Simulation summary

orthorhombic cesium molybdenyl iodate (CsMoO3(IO3)) (space group Pna21) | r²SCAN shifted to the HSE06 gap | long-wavelength index of refraction 2.02 | ε∞ 4.06 | RI at 589 nm 2.08 | Δn(λ → ∞) 0.078 | birefringence at 589 nm 0.087 | Vd 21